Calculated properties

Task: estimate the r²SCAN+rVV10 result for BaAuBi [P6_3/mmc].
Answer: average atomic basin volume of barium from Bader analysis 28.2 Å3, average atomic basin volume of gold from Bader analysis 31.6 Å3 and average atomic basin volume of bismuth from Bader analysis 37.0 Å3

Q: What does r2SCAN meta-GGA give for Co6RhPt [Fm-3m]?
A: The decomposition energy ΔEd (compound minus competing phases) is 28 meV per atom and the Fermi-level density of states is 0.69 per eV per atom.

Q: What does r2SCAN meta-GGA give for Sc3CoRh2 [P4/mmm]?
A: The plasma frequency is 3.98 eV, the RMS Fermi velocity is 5.73 ×10⁵ m/s, the ρ0λ product is 19.3 ×10⁻¹⁶ Ω m², the ωp,min is 3.78 eV, the maximum plasma frequency is 4.36 eV and the resistivity–mean free path product along the best axis is 16.9 ×10⁻¹⁶ Ω m².

Q: What does r2SCAN meta-GGA give for ScIn3S6 [I4_1/amd]?
A: The high-frequency dielectric constant ε∞ (r2SCAN) is 6.43.

Q: What does r2SCAN meta-GGA give for KBa2Os3O12 [R-3m]?
A: The Js is 0.046 T and the spin polarization P at the Fermi energy is -95 %.

Q: What does DFT (PBEsol) give for Sn2Pb2HgTe5 [Cm]?
A: The average volume per atom is 31.2 Å³ per atom.

Q: What does r2SCAN meta-GGA give for a Nb6C5/InAlAs2(110) Schottky junction?
A: The γ_int is 1.58 J m-2.

Q: What does r2SCAN meta-GGA give for Ba2Ag2Zn15 [R-3m]?
A: The hyperbolic window width is 0.00 eV and the ⟨ε2^inter⟩ (800–2500 nm) is 60.

Q: What does r²SCAN+U give for MnP2O7 [P-1]?
A: The conduction-band density-of-states effective mass is 9.4 m_e, the effective density of states in the conduction band at 300 K is 7.2e+20 per cm³, the CB1–CB2 separation within the CBM spin channel is 0.00 eV, the energy separation to the opposite-spin conduction band minimum is 0.80 eV, the effective mass (holes) is 4.8 m_e and the mdh* is 4.9 m_e.

Q: What does r²SCAN+U give for Mn3TeO6 [R-3]?
A: The E_hull is 9 meV per atom, the mass density is 5.28 g/cm^3 and the formation energy per atom including spin-orbit coupling is -1.789 eV atom⁻¹.
As measured, it has a density of 5.19 g/cm³ (Mg3TeO6 type, pycnometry).

Q: What does HSE06 hybrid DFT give for interstitial Te in Mg2HgTe3 [Cc]?
A: The (+2/0) level relative to the valence band maximum is 0.38 eV and the (+2/0) level's depth below the conduction band minimum is 1.70 eV.

Task: estimate the r2SCAN meta-GGA result for Fe5Ge [P-3m1].
Answer: formation energy per atom -0.05 eV atom⁻¹

Task: estimate the RPA+ on r²SCAN's orbitals result for iron interstitial migration in zinc-blende ZnTe (charge state 0, unpaired electrons: 2) (remark: The search reached its limit of time before it had tried every likely hop, so a lower path is likelier than usual; By HSE06's final energies the form with 4 unpaired electrons is 0.06 eV lower, but its own barrier failed a test; this method missed its lab check).
Answer: energy barrier for migration in three dimensions 0.51 eV

Q: What does r2SCAN meta-GGA give for Mg6PdAu2 [P-3m1]?
A: The plasma frequency is 6.79 eV, the RMS Fermi velocity is 10.3 ×10⁵ m/s, the ρ0λ product is 11.5 ×10⁻¹⁶ Ω m², the ωp,min is 6.28 eV, the maximum plasma frequency is 7.03 eV and the resistivity–mean free path product along the best axis is 11.0 ×10⁻¹⁶ Ω m².

Task: estimate the r²SCAN+U result for Ba2Cu3F10 [C2/m].
Answer: mean net atomic charge of Ba from Bader analysis 1.74 e, mean net atomic charge of Cu from Bader analysis 1.45 e and mean net atomic charge of F from Bader analysis -0.78 e

Task: estimate the r2SCAN meta-GGA result for Ca8Rh2Cu [Cm].
Answer: average atomic basin volume of calcium from Bader analysis 20.1 Å3, average atomic basin volume of rhodium from Bader analysis 59.1 Å3 and average atomic basin volume of copper from Bader analysis 50.7 Å3

Q: What does r2SCAN meta-GGA give for Fe4Ni5 [I4/mmm]?
A: The DOS(EF) is 0.98 per eV per atom.

Q: What does r2SCAN meta-GGA give for Sr2Pd2Ag [P4/mbm]?
A: The formation energy per atom is -0.47 eV atom⁻¹.

Task: estimate the r2SCAN meta-GGA result for BaLa2Ti3O10 [Cmcm].
Answer: vibrational frequency with the highest IR intensity 126 1/cm, intensity of the strongest infrared line 2457 km/mol, sum of infrared (IR) band intensities 24113 km/mol and max. polar LO freq. 880 1/cm

Task: estimate the r2SCAN meta-GGA result for Sc2AlN [C2/c].
Answer: mass density 3.37 g/cm^3, decomposition energy ΔEd (compound minus competing phases) 117 meV per atom, cohesive energy 5.35 eV atom⁻¹ and Fermi-level density of states 0.33 per eV per atom

Q: What does r2SCAN meta-GGA give for SrAg2SnS4 [I222]?
A: The Sn–S nearest-neighbor distance is 2.40 Å, the Ag–S nearest-neighbor distance is 2.48 Å and the Sr–S nearest-neighbor distance is 3.20 Å.

Q: What does r2SCAN meta-GGA give for BaSrGe2 [Pmc21]?
A: The ⟨ε2^inter⟩ (800–2500 nm) is 8.9.

Task: estimate the HSE03 result for LaPtAs [I4_1md].
Answer: calculated energy gap 0.00 eV

Task: estimate the r²SCAN+rVV10 result for K2Li2PuSe4 [C2/m].
Answer: calculated smallest valence-to-conduction band separation at the same k-point 0.75 eV and calculated Eg^SOC 0.35 eV

Q: What does HSE06 hybrid DFT give for Cu2CrS4 [I-42m]?
A: The ε∞ is 7.39, the index of refraction (n) is 2.72, the Δn is 0.439, the below-bandgap Fresnel reflectance is 0.214 and the electronic polarisability is 22.0 Å³ per formula unit.

Task: estimate the r2SCAN meta-GGA result for Sc12Pt6Bi [Im-3].
Answer: calculated Eg^SOC 0.00 eV

Q: What does r²SCAN+rVV10 give for Na2AgScI6 [R3]?
A: The calculated smallest valence-to-conduction band separation at the same k-point is 2.61 eV and the calculated Eg^SOC is 2.32 eV.

Q: What does r2SCAN meta-GGA give for the Zn(Ga)-Zn(Ga) associate in CuAu-type In0.5Ga0.5As (an ordered alloy)?
A: The lowest energy found at a separation of 5.87 Å relative to the nearest-neighbor pair (charge state -2) is -0.09 eV and the lowest energy found at a separation of 5.92 Å relative to the nearest-neighbor pair (charge state -2) is -0.11 eV.

Q: What does r2SCAN meta-GGA give for MgHf2Zn2 [P4/mbm]?
A: The CIELAB lightness L* is 81, the a* coordinate in CIELAB color space is -1, the colour coordinate b* is 5 and the CIE 1976 a,b chroma is 5.

Task: estimate the r²SCAN+rVV10 result for Cs2HgNpCl6 [Pmmn].
Answer: absolute value of the spin moment μS at the Np site (SOC included) 2.72 μB and net spin moment μS from a spin-orbit calculation 2.87 μB per formula unit

Q: What does HSE06 hybrid DFT give for the Ga(Zn)-Vac(Zn) associate in InGaZnO4 [P2/m] (an ordered alloy)?
A: The total magnetization for charge state q = -1 is 0 μB.

Q: What does DFT (PBEsol) give for RbVSe2 [I-4m2]?
A: The lowest optical phonon frequency at Γ (imaginary shown as negative) is 70.71 1/cm.